Computed values

Q: What does r2SCAN with spin–orbit coupling give for ZrTiI6 (C2/m)?
A: The orbital moments (spins along b, Ti) is 0.001 μB.

Task: estimate the r2SCAN with spin–orbit coupling result for TaVFe2 (P4/mmm).
Answer: orbital moments (spins along c, Ta) -0.013 μB, orbital moments (spins along c, Fe) 0.060 μB, orbital moments (spins along a, V) -0.030 μB and orbital moments (spins along a, Fe) 0.059 μB

Task: estimate the r2SCAN with spin–orbit coupling result for Fe2Rh3Pd (P4/mmm).
Answer: orbital moments (spins along c, Pd) 0.047 μB and orbital moments (spins along a, Pd) 0.040 μB

Task: estimate the r2SCAN with spin–orbit coupling result for NbCoRh2 (P4/mmm).
Answer: orbital moments (spins along c, Nb) -0.007 μB, orbital moments (spins along c, Co) 0.069 μB, orbital moments (spins along a, Nb) -0.005 μB and orbital moments (spins along a, Co) 0.067 μB

Q: What does r2SCAN with spin–orbit coupling give for FeRhPt2 (P4/mmm)?
A: The orbital moments (spins along c, Fe) is 0.060 μB.

Q: What does r2SCAN with spin–orbit coupling give for C22H24CuN14O6 (P-1)?
A: The orbital moments (spins along [0.14 0.05 1], Cu) is 0.020 μB and the orbital moments (spins along [0.63 1 0.05], Cu) is 0.024 μB.

Task: estimate the r2SCAN with spin–orbit coupling result for K4PtO4 (C2/m).
Answer: orbital moments (spins along [−0.25 −0.53 1], Pt) 0.208 μB, orbital moments (spins along [−0.25 −0.53 1], O) 0.029 μB, orbital moments (spins along [−0.96 1 −0.29], Pt) 0.221 μB and orbital moments (spins along [−0.96 1 −0.29], O) 0.032 μB

Q: What does r2SCAN with spin–orbit coupling give for MnPd2Cu5 (Pbam)?
A: The orbital moments (spins along c, Pd) is 0.007 μB and the orbital moments (spins along a, Pd) is 0.005 μB.

Q: What does r2SCAN with spin–orbit coupling give for Zr3CoC (Cmcm)?
A: The orbital moments (spins along b, Co) is 0.052 μB.

Task: estimate the r2SCAN with spin–orbit coupling result for CoRhIrPt (P4mm).
Answer: orbital moments (spins along c, Co) 0.088 μB